DFT results

orthorhombic YbMnSi (Pnma)
functional: r²SCAN
unit cell volume: 229.4 Å³
number of atoms in the cell: 12

MgCdIn4O8 (F-43m)
functional: GGA-PBEsol
unit cell volume: 748.2 Å³
number of formula units Z: 4

rhombohedral K2Pb(OH)6 (R-3)
functional: r2SCAN+rVV10
conventional cell volume (hexagonal axes): 477.9 Å³
number of atoms in the cell: 45

tetragonal Be7C2N2 (P-4m2)
functional: HSE
unit cell volume (11 atoms): 74.03 Å³

orthorhombic MoCr2C2 (Cmcm)
functional: r²SCAN
cell volume V (20 atoms): 206.4 Å³
volume per atom: 10.32 Å³

hexagonal Mn3Fe9B2P4 (P-62m)
functional: GGA-PBE
unit cell volume (18 atoms): 192.4 Å³
volume per atom: 10.69 Å³

Fe2AlSe2 (I4/mmm)
functional: PET-OMat-S (machine-learned potential)
volume of the conventional unit cell: 177.4 Å³
number of atoms in the cell: 10
volume per atom: 17.74 Å³

Mg5BeNiS8 (Immm)
functional: HSE
volume of the conventional unit cell (30 atoms): 520.0 Å³

rhombohedral Pd4In3 (R-3)
functional: GGA-PBEsol
conventional cell volume (hexagonal axes, Z = 6): 705.5 Å³

orthorhombic ordered Mg0.2Hg0.4Zn0.4Te (C2221)
functional: SOGGA
volume of the unit cell (40 atoms): 1248 Å³

triclinic CaZrGeO5 (P-1)
functional: r2SCAN+rVV10
cell volume (Z = 2): 210.2 Å³
volume per atom: 13.14 Å³

Rb (Im-3m)
functional: revPBE
cell volume: 198.2 Å³
number of atoms in the cell: 2

tetragonal TiRh2Al (P4/mmm)
functional: HSEsol
unit-cell volume: 54.78 Å³
number of formula units Z: 1

orthorhombic NbMo2 (Cmcm)
functional: r²SCAN
unit cell volume (Z = 4): 196.2 Å³

tetragonal Pb2ZrSnO6 (P4mm)
functional: SevenNet-l3i5 (machine-learned potential)
unit cell volume (10 atoms): 147.1 Å³

IrMoO4 (Cmmm)
functional: PET-OMat-S (machine-learned potential)
remark: not the ground state
unit cell volume: 137.1 Å³
number of formula units Z: 2

TaNiTe5 (Cmcm)
functional: r2SCAN+rVV10
volume of the unit cell (28 atoms): 747.3 Å³
volume per atom: 26.69 Å³

TaNiPd4Au4 (C2/m)
functional: r²SCAN
volume of the conventional unit cell: 314.6 Å³
number of atoms in the cell: 20

Zr2Ta2GeB6 (P-6m2)
functional: r²SCAN
cell volume (11 atoms): 122.5 Å³

trigonal TiPtS4 (P-3m1)
functional: optB88-vdW
unit cell volume: 117.5 Å³
number of formula units Z: 1
volume per atom: 19.58 Å³

cubic TaNi2Pb (Fm-3m)
functional: GGA-PBEsol
unit cell volume (Z = 4): 238.3 Å³

NbTl3Po4 (I-43m)
functional: r2SCAN+rVV10
cell volume V: 590.9 Å³
number of formula units Z: 2
volume per atom: 36.93 Å³

cubic HfZr3C4 (Pm-3m)
functional: GGA-PBEsol
unit cell volume: 100.6 Å³
number of formula units Z: 1

Sc7O3N4 (R-3m)
functional: r²SCAN
unit cell volume (hexagonal axes, 42 atoms): 470.4 Å³